Simulation summary

When In4TeSeS2 [P1] is calculated with r²SCAN+D3(BJ), the unit-cell volume is 479.0 Å³ and the number of atoms in the cell is 16.
When the Sc-Ni-Ga compound Sc12Ni5Ga [Immm] is calculated with r²SCAN, the unit-cell volume is 692.3 Å³ and the number of formula units Z is 2.
We ran GGA-PBEsol on anatase hafnia and found that its unit-cell volume (12 atoms) is 168.1 Å³ and its volume per atom is 14.01 Å³.
We ran EAM (force field) on the Co-Pt-Ni compound CoPtNi [P2/m] and found that its unit-cell volume (Z = 2) is 72.21 Å³ and its volume per atom is 12.03 Å³.
We ran GGA-PBEsol on barium nickel bromide (BaNiBr6) [R-3m] and found that its unit-cell volume (hexagonal axes, Z = 3) is 658.5 Å³ and its volume per atom is 27.44 Å³.
We ran SevenNet-l3i5 (machine-learned potential) on C1 N1 Zr2 [P-6m2] and found that its unit-cell volume is 103.0 Å³ and its number of atoms in the cell is 8.
When PdWO4 [C2/c] is calculated with r²SCAN+U, the unit-cell volume (Z = 4) is 395.0 Å³ and the volume per atom is 16.46 Å³.
When ZrNi4Au4 [I4/mmm] is calculated with PET-OMat-S (machine-learned potential), the unit-cell volume (Z = 2) is 271.3 Å³.
We ran optPBE-vdW on the Ti-Zn compound Ti2Zn [P-62m] and found that its unit-cell volume (6 atoms) is 98.39 Å³.
We ran r²SCAN on strontium samarium aluminum oxide (SrSmAlO4) [I4mm] and found that its unit-cell volume (Z = 2) is 169.7 Å³ and its volume per atom is 12.12 Å³.
When magnesium aluminum sulfide (Mg3Al2S6) [Pnnm] is calculated with PET-MAD-S 1.6 (machine-learned potential), the unit-cell volume (Z = 2) is 448.2 Å³.
We ran r²SCAN on TiNb2Sn [P42/mmc] and found that its unit-cell volume (8 atoms) is 147.3 Å³ and its volume per atom is 18.42 Å³.
We ran MACE-MPA-0 (machine-learned potential) on KNa3S4O10 [Pm] (remark: doubtful: it relaxed to a cell whose proportions differ from the given one's by over 8%) and found that its unit-cell volume is 299.9 Å³ and its number of formula units Z is 1.
When Ge1 Si1 [P-6m2] is calculated with PET-OMAD-S (machine-learned potential), the unit-cell volume is 84.88 Å³ and the number of formula units Z is 2.
When diamond-cubic Ge [Fd-3m] is calculated with SCAN, the unit-cell volume (8 atoms) is 182.2 Å³ and the volume per atom is 22.78 Å³.
When MgPb [P4/mmm] is calculated with GGA-PBE, the unit-cell volume is 52.86 Å³, the number of formula units Z is 1 and the volume per atom is 26.43 Å³.
When the La-Pd compound La2Pd [R-3m] is calculated with GGA-PBEsol, the unit-cell volume (hexagonal axes) is 267.0 Å³ and the number of formula units Z is 3.
When TiFePd2 [I4/mmm] is calculated with r²SCAN-L, the unit-cell volume is 116.0 Å³ and the number of formula units Z is 2.
We ran r²SCAN on cesium titanium fluoride (CsTiF5) [Immm] and found that its unit-cell volume is 240.9 Å³, its number of formula units Z is 2 and its volume per atom is 17.21 Å³.
When chalcopyrite AGSe is calculated with GGA-PBE, the unit-cell volume (16 atoms) is 412.2 Å³.
When CaNi2Zn3 [P6/mmm] is calculated with r²SCAN, the unit-cell volume is 276.8 Å³ and the number of atoms in the cell is 18.
When MoF4 [P1] is calculated with r²SCAN+U+rVV10, the unit-cell volume is 123.2 Å³ and the number of formula units Z is 2.
When Cd5HgS5Se [P3m1] is calculated with GGA-PBEsol, the unit-cell volume is 305.8 Å³, the number of atoms in the cell is 12 and the volume per atom is 25.48 Å³.
We ran HSE on K2InBiBr6 [R3] and found that its unit-cell volume (hexagonal axes) is 1199 Å³, its number of atoms in the cell is 30 and its volume per atom is 39.96 Å³.
We ran r²SCAN on CrMn3 [P4/mmm] and found that its unit-cell volume (Z = 1) is 58.36 Å³ and its volume per atom is 14.59 Å³.
We ran GGA-PBEsol on NaTaF6 [P42/mcm] and found that its unit-cell volume is 226.3 Å³ and its number of formula units Z is 2.
We ran r²SCAN on the Ca-Pt-Al compound CaPtAl5 [P4/mmm] and found that its unit-cell volume (7 atoms) is 128.2 Å³.
We ran r²SCAN-L on tellurium [P3121] and found that its unit-cell volume is 109.9 Å³ and its number of atoms in the cell is 3.
When Al3 N5 Ni1 Si1 [R3m] is calculated with r²SCAN, the unit-cell volume (hexagonal axes, 30 atoms) is 320.1 Å³.
We ran GGA-PBEsol on Ba2SrCl6 [P-62m] and found that its unit-cell volume (9 atoms) is 240.2 Å³.
When Mo4 S1 Te9 Ti1 [Cm] is calculated with r²SCAN+rVV10, the unit-cell volume is 765.2 Å³ and the number of formula units Z is 2.
When Ni2Zn3Ga [P-3m1] is calculated with r²SCAN, the unit-cell volume (Z = 1) is 74.40 Å³.